- PtGe2 (space group Pnnm): r2SCAN real part of the dielectric function at 633 nm 11, imaginary part of the dielectric constant at a wavelength of 633 nm 12
- Sc3Au5 (space group P-62m): r2SCAN Drude plasma frequency 3.60 eV, Fermi-surface rms average of vF 4.11 ×10⁵ m/s, λ × ρ0 17.3 ×10⁻¹⁶ Ω m², plasma frequency along the direction where it is lowest 3.19 eV, Drude plasma energy (maximum over directions) 4.31 eV, product of resistivity and electron mean free path along the most favourable axis 13.8 ×10⁻¹⁶ Ω m²
- CuNb2O6 (space group C2), calculated at 300 K: r2SCAN κph 2.2 W/mK, lattice thermal conductivity κ_pure of isotopically pure material 2.2 W/mK, lattice thermal conductivity at a crystallite size of 100 nm 2.0 W/mK, phonon thermal diffusivity 0.76 mm²/s, volumetric heat capacity at constant volume 2.88 MJ/(m³ K), heat-capacity-weighted phonon–phonon linewidth in per cent of frequency 4.9
- AuAlTiSe4 (space group I-4), on the lattice of AgAlTiSe4: CAM-B3LYP calculated energy gap 4.12 eV